Calculated properties

formula; space group; case; functional; remark; result
HgZn₂AgMg₂; C2/m, #12; (001)-plane biaxial strain: +2.25%, cell clamped out of plane; BEEF-vdW; doubtful; total energy per atom referenced to zero strain 7.747 meV atom⁻¹
LiSi2N3; Cmc21; -; r²SCAN; without LO-TO splitting; maximum zone-center phonon frequency (no LO-TO splitting) 1079 cm⁻¹
ordered TaAs₁.₂₅P₀.₇₅; P1, #1; -; SCAN; doubtful: it includes the strain energy of another functional's geometry; E_f -0.56 eV/atom
PdPt₃Ni₄Ge₂Ti₂; I4mm, #107; -; LDA; doubtful: it includes the strain energy of another functional's geometry; Pd₂Ni₂GeTi–Pt₂Ni₂GeTi mixing energy (P4mm endmembers as reference) -18.94 meV atom⁻¹
Ba2Ge; Pnma; at 300 K; r²SCAN; -; "frequency below which phonons contribute 50% of κL 25 cm⁻¹; frequency below which phonons contribute 90% of κL 83 cm⁻¹"
aragonite-type barium carbonate; -; -; HSE; -; calculated minimum direct band gap 6.29 eV
SnAuBa; Imm2, #44; -; r²SCAN; -; DOS at EF with SOC 0.27 per eV per atom
HfTi2Cr3Ge3; Amm2; -; r²SCAN; -; "largest site-resolved magnetic moment 2.47 μ_B; magnetic polarization J 0.46 T; spin polarization ratio at the Fermi energy (absolute value) 9 %; FM stabilisation energy against the most favourable competing order 130 meV per magnetic atom"